With r2SCAN+rVV10, we obtain for GaP(110) grown on ThSe$_{2}$(100) a separation work of 0.40 J m⁻², a shortest interatomic distance across the interface of 2.33 Å and an interfacial dipole energy of -0.81 eV. With r2SCAN meta-GGA, we obtain for jervisite (ScNaSi$_{2}$O$_{6}$) (T = 600 K) a cutoff frequency for 50% of the phonon heat transport of 95 cm-1 and a cutoff frequency for 90% of the phonon heat transport of 549 cm-1. With rVV10, we obtain for a nanosheet of W$_{2}$SeTe$_{3}$ (space group Cm) (number of layers: 4) a calculated direct gap E$_{g}$,dir of 0.417 eV. Calculations on Tm(SeO3)Cl (space group Pnma) with r2SCAN meta-GGA yield a maximum polar LO phonon wavenumber of 913 cm-1. Calculations on Pnnm NiSb2(110) on Pmc21 InGaN2(010) [wurtzite (10-10)] with r2SCAN+rVV10 (remark: this method failed a lab check: work of separation) yield a separation work of 1.69 J m⁻². Calculations on Ni5O6 (space group C2/m) with r2SCAN+U yield a bulk-to-shear modulus ratio of 1.84, a v$_{l}$ of 6.82 km s⁻¹, a transverse sound velocity of 3.83 km s⁻¹, an average speed of sound of 4.26 km s⁻¹, a T$_{Debye}$ of 597 K and a κ$_{L}$,min of 1.8 W/m·K. Calculations on GaTi$_{2}$N MAX phase with SCAN yield a rigidity modulus μ of the isotropic aggregate of 120 GPa, a tensile modulus (isotropic) of 294 GPa, a ν (polycrystalline) of 0.221, an elastic stiffness coefficient c$_{11}$ of 331 GPa, an elastic stiffness coefficient c$_{12}$ of 86.8 GPa and an elastic stiffness coefficient c$_{13}$ of 110 GPa. With r2SCAN meta-GGA, we obtain for MnW$_{2}$TaB$_{4}$ (space group Pmm2) a C$_{11}$ of 579 GPa, a C$_{12}$ of 174 GPa, a C$_{13}$ of 172 GPa, a C$_{22}$ of 500 GPa, a C$_{23}$ of 189 GPa and a C$_{33}$ of 562 GPa. Calculations on O3-CrLiO$_{2}$ with r2SCAN+U yield an occupation n_3d per Cr atom of 4.1, a DOS-weighted average of E − E$_{VBM}$ over occupied Cr 3d states of -2.36 eV, an occupation n_2p per O atom of 5.1 and a DOS-weighted average of E − E$_{VBM}$ over occupied O 2p states of -3.64 eV. With r2SCAN meta-GGA, we obtain for K2Cu2NpS4 (space group C2/m) an effective mass of electrons along the crystallographic a axis of 2.5 m_0, an electron effective mass along the b axis of 3.5 m_0 and an effective mass of electrons along the ab-plane normal of 19 m_0. Calculations on the (010) surface plane of NbHf$_{5}$C$_{6}$ (space group C2/m) (Hf$_{2}$C$_{2}$-terminated, with HfNbC$_{2}$ beneath) with r2SCAN meta-GGA yield a WF of 3.28 eV. With r2SCAN+rVV10 and r2SCAN, we obtain for Ag$_{2}$Y$_{2}$Te$_{3}$S (space group Cm) an α$_{e}$ of 1.19, a polaronic binding energy of a conduction electron of 28 meV, a polaron mass for electrons of 0.86 m_0, a valence-band Fröhlich constant of 0.801, an E$_{b}$ (hole polaron) of 19 meV and an effective mass of the hole polaron of 0.44 m_0. Calculations on Ag$_{4}$CeCa (space group Imm2) with r2SCAN meta-GGA yield a formation energy from the elements of -0.25 eV per atom. With HSE06 hybrid DFT, we obtain for Cr$_{4}$InCuTe$_{8}$ (space group F$\bar{4}$3m) a calculated energy gap of 0.00 eV. With r2SCAN meta-GGA, we obtain for IrBaSi (space group Cmce) an EFG tensor eigenvalue V$_{zz}$ for Ba of -9.96 ×10²¹ V/m², an EFG asymmetry parameter η at the Ba site of 0.27, an absolute value of eQV_zz/h at the barium nucleus of 56.8 MHz, a position of the highest-frequency peak in the barium NQR spectrum of 28.8 MHz and an EFG asymmetry parameter η at the Si site of 0.98. With Ziman's formula (on r2SCAN's electron-phonon coupling, with PBEsol's spin-orbit correction), we obtain for PtRhW (space group Imm2) (spin-orbit: if heavy) a (1/ρ)(dρ/dT) of the phonon-limited resistivity at 300 K in r2SCAN with any SOC correction of 0.359 % per K. Calculations on a random alloy of Ni0.746Al0.254 (space group Fm-3m) with r2SCAN meta-GGA yield an average magnitude of the local Ni spin moment (atomic spheres) of 0.36 Bohr magnetons. With RPA@r2SCAN, we obtain for ZrV2WN2 (space group Pmma) a ΔE vs. P4mm order of -57.27 meV/atom. Calculations on AuNi$_{3}$Hf$_{2}$ (space group P4mm) with r2SCAN meta-GGA yield a hafnium 5d density of states at the Fermi energy per eV per hafnium atom of 0.37, a nickel 3d density of states at the Fermi energy per eV per nickel atom of 0.28 and a gold 5d density of states at the Fermi energy per eV per gold atom of 0.032. With r2SCAN meta-GGA, we obtain for ZnCd$_{2}$MgSSe$_{3}$ (space group Pm) an electron effective mass of 0.15 m_0. With r2SCAN+rVV10, we obtain for the (110) surface plane of SnMgCs$_{2}$Se$_{2}$S$_{2}$ (space group P$\bar{4}$2$_{1}$m) an E$_{surf}$ of 0.25 J m⁻². Calculations on ZnCdGe$_{2}$AsP$_{3}$ (space group P1) with r2SCAN meta-GGA yield a net magnetic moment μ of 0.00 Bohr magnetons per atom. Calculations on FeMnCuO$_{4}$ (space group P4$_{1}$22) with r2SCAN+U shifted to the HSE06 gap yield a refractive index n (λ → ∞) of 3.68, an ion-clamped dielectric constant of 13.5, a refractive index n (λ = 589 nm) of 2.15, a long-wavelength birefringence of 0.305, a birefringence at a wavelength of 589 nm of 0.163 and a direct absorption onset at α = 1 μm⁻¹ of 0.76 eV. With r2SCAN meta-GGA, we obtain for InPd$_{2}$S$_{3}$ (space group P$\bar{3}$m1) a reflectance at 450 nm of 50 %, a reflectance at 550 nm of 44 %, a reflectance at 633 nm of 41 % and a reflectance at 650 nm of 41 %.